First-principles data

Compound, Space group, Method, Volume [Å³/atom]
tetragonal Cr7Ge, "P-4m2, #115", r²SCAN, 13.1
Ca2Pd4ZnSb3, P-4m2, r²SCAN, 21.4
tetragonal AlPt2Mg, "P4/mmm, #123", r²SCAN, 15.0
CoNi, Cm, r²SCAN, 10.6
tetragonal InCdP2, "P-4m2, #115", r2SCAN+rVV10, 25.1
monoclinic Ir3La6P, "P21/m, #11", r²SCAN, 29.1
monoclinic MnOAt2, "C2/m, #12", r2SCAN+U+rVV10, 29.9
monoclinic BiSO3F, "P21/m, #11", HSE06, 17.7